Calculated properties

| Formula | Symmetry | Case | Theory | Remark | Result | measured |
|---|---|---|---|---|---|---|
| tetragonal Ta₁₀CoRh | I4/mmm | - | PBEsol | - | atomic volume 16.7 A^3/atom | - |
| monoclinic CuHgFeS₃ | C2 | - | r²SCAN | - | density 5.63 g/cc; E_compound − E_competing phases 58 meV per atom; E_coh per atom 3.36 eV atom⁻¹ | - |
| tetragonal LaNiRhSnSb | P4/nmm | - | r²SCAN | - | real permittivity ε′ at 633 nm -2.0; absorptive part ε_2 of the complex permittivity for 633 nm light 18 | - |
| Y3PtGe3 | C2/m | - | r²SCAN | - | reflectivity at 450 nm 43 %; reflectivity at 550 nm 43 %; reflectivity at 633 nm 43 %; reflectivity at 650 nm 43 % | - |
| orthorhombic Nb₃Al₂Mo₃ | Immm | - | PBEsol | - | atomic volume 16.0 A^3/atom | - |
| monoclinic Ba₄Cd₂BiAsSb₂ | Pm | - | HSE06 | - | heat of formation -0.96 eV atom⁻¹ | - |
| a-Si₂₃Te₅₁Se₂₆ | - | - | r2SCAN+rVV10 | a learned potential made the glass; this method failed its lab check; its conductivities tend to be low | thermal conductivity (Allen-Feldman, 300 K) 0.115 W/m-K; α(300 K) 0.102 mm²/s | - |
| orthorhombic CsAgCmSe₃ | Cmcm | - | r2SCAN+rVV10 | - | Cm-site μ_spin magnitude (incl. SO coupling) 6.46 μB; magnitude of m_s(Se) with SOC 0.16 μB; net spin magnetic moment including spin–orbit interaction 5.91 μB per formula unit | - |
| tetragonal GaSn₂Ge | I4̄2d | - | r²SCAN | - | real permittivity ε′ at 633 nm 3.8; absorptive part ε_2 of the complex permittivity for 633 nm light 8.5 | - |
| tetragonal SrPt₂GaGe | P4/nmm | - | r²SCAN | - | magnitude of C_Q(Ga) 10.3 MHz; highest pure quadrupole resonance frequency of gallium 5.16 MHz; V_zz(Ge) -1.66 ×10²¹ V/m²; asymmetry parameter of the electric field gradient at Ge 0.00; magnitude of C_Q(Ge) 7.85 MHz; highest pure quadrupole resonance frequency of germanium 1.31 MHz | - |
| CuAl₅S₈ thiospinel | - | - | r²SCAN | - | density of states effective mass for electrons 1.1 m_0; N_c at 300 K 3e+19 cm⁻³; energy distance from the lowest conduction band to the next 0.00 eV; hole effective mass m_p* 1.7 m_0; density of states effective mass of holes 8.6 m_0; effective density of states in the valence band at 300 K 6.3e+20 cm⁻³ | - |
| tetragonal MoRu₄Al₃ | P4/mmm | - | r²SCAN | - | lowest ω_opt(Γ) (< 0 if imaginary) 155.4 cm-1 | - |
| cubic GaN | - | - | r2SCAN+rVV10 | - | density 6.15 g/cc; E_compound − E_competing phases 7 meV per atom; E_coh per atom 4.62 eV atom⁻¹ | density 6.095 g/cm³ (zincblende); GaN (P63mc): cohesive energy 204.7 kcal/mol, or 4.438 eV per atom (298 K) |
| Cu2MnSnSe2S2 | C2 | - | r²SCAN | - | mean Mn spin magnetic moment including the spin polarization it induces 5 μB | - |
| monoclinic HfTiSSe₃ | Pm | +4.5% shear strain between [010] and [100] | r2SCAN+D3(BJ) | - | elastic strain energy 1.801 meV per atom; shearing stress 0.553 GPa | - |
| rhombohedral Y₂Ir₂Zn₁₅ | R3̄m | - | r²SCAN | - | d_NN(Zn–Zn) 2.51 Å; NN Ir–Zn separation 2.67 Å; NN Y–Ir separation 2.87 Å | - |
| HfOBr2 | Immm | - | r2SCAN, of the electrons alone, at long wavelengths | - | Δn 0.249; index of refraction 1.975 | - |
| 4H-SiC(0001) with a CaAl₂ overlayer | - | - | r²SCAN | - | interface energy 1.41 J/m2 | - |
| Ag9In2Sn | P4/mmm | - | r²SCAN | - | interband contribution to ε_2 at 3 eV 6.8; interband contribution to ε_2 at 5 eV 4.0 | - |
| C16H20CoMo6N6O22 | P-1 | - | r2SCAN+rVV10 | Some of its fitted couplings may be false, so none of these values can be relied on | θ_CW -0.060 K | - |
| trigonal Sc₂Rh₃Sn | P3̄m1 | - | r2SCAN+rVV10 | - | net magnetization 0.00 μ_B/atom | - |
| tetragonal Ga₂TeSe₂ | I4₁md | electron transport | HSE06 with spin–orbit coupling | - | maximum power factor per unit relaxation time (PF/τ) for Seebeck magnitudes ≥ 100 μV/K at 300 K 12 ×10¹⁰ W/(m K² s) | - |
| tetragonal Ta₄NiAs | I422 | - | r²SCAN | - | real permittivity ε′ at 633 nm 4.2; absorptive part ε_2 of the complex permittivity for 633 nm light 20 | - |
| amorphous 40.7ZrO₂-29.4HfO₂-13Nb₂O₅-16.9SrO (mol%) | - | - | r2SCAN+rVV10 | a learned potential made the glass | mean Born charge of Hf 4.95 e; mean Born charge of Nb 5.65 e; mean Born charge of O -2.45 e; mean Born charge of Sr 2.72 e; mean Born charge of Zr 5.09 e | - |